DFT results

formula & space group & theory & result \\
\hline
Cl$_{2}$CsKO$_{8}$ & Pm & HSE & volume of the conventional unit cell 219.0 Å³; number of formula units Z 1 \\
Fe$_{2}$Nb$_{2}$Y & I4/mmm & r²SCAN & volume of the conventional unit cell 180.9 Å³; number of formula units Z 2 \\
rhombohedral F$_{3}$Ga & - & MS2 & volume of the conventional unit cell (hexagonal axes) 281.3 Å³; number of atoms in the cell 24 \\
CuF$_{6}$FeLi & P4$_{2}$nm & r²SCAN+U & volume of the conventional unit cell 195.5 Å³; number of formula units Z 2 \\
AlGeLa & I4$_{1}$md & PET-OMAD-S (machine-learned potential) & volume of the conventional unit cell (Z = 4) 275.0 Å³ \\
As$_{8}$Bi$_{22}$MoTe$_{24}$Y & Cm & r²SCAN+rVV10 & volume of the conventional unit cell 3714 Å³; number of atoms in the cell 112; volume per atom 33.16 Å³ \\
MoP$_{4}$Ta$_{2}$W & Amm2 & r²SCAN & volume of the conventional unit cell 241.4 Å³; number of atoms in the cell 16 \\
O$_{5}$PbTi$_{2}$ & Pmmn & GGA-PBEsol & volume of the conventional unit cell (16 atoms) 219.6 Å³ \\
CsTlCrCl6 & P312 & r²SCAN+U+rVV10 & volume of the conventional unit cell 299.1 Å³; number of formula units Z 1; volume per atom 33.23 Å³ \\
Bi$_{2}$Cs$_{2}$K$_{2}$Zn & R-3m & GGA-PBEsol & volume of the conventional unit cell (hexagonal axes) 996.1 Å³; number of formula units Z 3 \\
HfO$_{35}$Ta$_{15}$ & P1 & r²SCAN & volume of the conventional unit cell (Z = 1) 655.9 Å³ \\
CrNaO$_{4}$P & P4$_{2}$/m & r²SCAN+U & volume of the conventional unit cell (Z = 2) 200.6 Å³; volume per atom 14.33 Å³ \\